- Ba$_2$N$_2$Cl (space group C2/c): GGA-PBEsol volume of the unit cell 452.4 Å³, number of formula units Z 4, volume per atom 22.62 Å³
- LaZnAsTe (space group P3m1): r2SCAN+rVV10 unit cell volume (Z = 1) 113.5 Å³
- HfSiGe$_2$O$_8$ (space group P2/m): GGA-PBEsol volume of the conventional unit cell 117.1 Å³, number of formula units Z 1
- Co$_4$Ni intermetallic (space group Immm): GGA-PBEsol unit cell volume (10 atoms) 104.1 Å³
- lead germanide (PbGe$_9$) (space group I$\bar{4}$m2): GFN1-xTB (tight binding) conventional cell volume (20 atoms) 516.2 Å³
- ScPtCuIn intermetallic (space group F$\bar{4}$3m): GGA-PBEsol unit cell volume 266.0 Å³, number of formula units Z 4
- potassium cadmium trichloride (KCdCl$_3$) (space group Pm$\bar{3}$m): GGA-PBE volume of the unit cell 144.0 Å³, number of atoms in the cell 5
- Ti4Ru5Al (space group P4/mmm): SevenNet-l3i5 (machine-learned potential) cell volume V 144.6 Å³, number of atoms in the cell 10
- rhombohedral sulfur (space group R$\bar{3}$): LDA unit cell volume (hexagonal axes) 364.7 Å³, number of atoms in the cell 18, volume per atom 20.26 Å³
- TaMo$_3$ intermetallic (space group Cmmm): PET-OMAD-S (machine-learned potential) cell volume (8 atoms) 126.7 Å³
- MnN$_2$O$_6$ (space group Pa$\bar{3}$): PET-OMat-S (machine-learned potential) unit cell volume 478.8 Å³, number of formula units Z 4, volume per atom 13.30 Å³
- cubic PbTiO3 (space group Pm-3m): GGA-PBEsol unit cell volume (5 atoms) 60.15 Å³
- mercury telluride (HgTe) (space group P6$_3$mc): PET-OMat-S (machine-learned potential) volume of the unit cell (12 atoms) 444.6 Å³
- LaYBi$_2$ intermetallic (space group P4/mmm): HSE06 unit-cell volume (Z = 1) 136.0 Å³
- AlSi2HS (space group P3m1): rev-vdW-DF2 unit cell volume (Z = 1) 97.18 Å³
- cobalt nickel silicide (Co$_3$NiSi$_4$) (space group R3): AM05 unit cell volume (hexagonal axes) 255.3 Å³, number of formula units Z 3
- Cr2TaNbC4 (space group R-3m): r²SCAN volume of the unit cell (hexagonal axes, 24 atoms) 244.7 Å³
- Au$_5$Al intermetallic (space group Cmmm): r²SCAN conventional cell volume 204.4 Å³, number of atoms in the cell 12, volume per atom 17.03 Å³
- lithium aluminum oxide (LiAlO$_2$) (space group P6$_3$mc): r²SCAN unit cell volume 64.80 Å³, number of formula units Z 2
- InAl6P6As (space group R3m): GFN1-xTB (tight binding) unit cell volume (hexagonal axes) 930.1 Å³, number of formula units Z 3, volume per atom 22.15 Å³
- magnesium zinc silicide (MgZnSi) (space group F$\bar{4}$3m): r²SCAN unit cell volume 222.7 Å³, number of atoms in the cell 12, volume per atom 18.56 Å³
- Mn$_2$CoIn intermetallic (space group F$\bar{4}$3m): GGA-PBEsol (remark: not the ground state) volume of the unit cell (16 atoms) 222.5 Å³
- Ag6Au7 (space group R-3m): r2SCAN+rVV10 unit cell volume (hexagonal axes) 711.4 Å³, number of formula units Z 3
- germanium disulfide (GeS$_2$) (space group C2): HSE06 conventional cell volume (Z = 16) 2604 Å³, volume per atom 54.26 Å³
- ZrMnPO (space group P4/nmm): r2SCAN+rVV10 conventional cell volume 105.8 Å³, number of atoms in the cell 8
- Ca4Te3O (space group Pm-3m): HSE06 unit cell volume (Z = 1) 231.4 Å³
- Mg2PtAg (space group Fm-3m): BLYP cell volume 282.7 Å³, number of formula units Z 4
- lithium manganese iron oxide (Li$_4$MnFe$_3$O$_8$) (space group P$\bar{1}$): r2SCAN+U unit-cell volume (Z = 1) 144.8 Å³
- RbNaSnF6 (space group P-31c): r²SCAN volume of the conventional unit cell 338.2 Å³, number of atoms in the cell 18
- potassium rhodium telluride (K$_3$Rh$_5$Te$_{10}$) (space group Cm): r²SCAN unit cell volume 1112 Å³, number of formula units Z 2
- Ca2SO (space group P4/mmm): GGA-PBEsol cell volume V 73.64 Å³, number of formula units Z 1, volume per atom 18.41 Å³
- lead carbide (PbC) (space group R$\bar{3}$m): PET-OMAD-S (machine-learned potential) cell volume (hexagonal axes, Z = 6) 248.3 Å³, volume per atom 20.70 Å³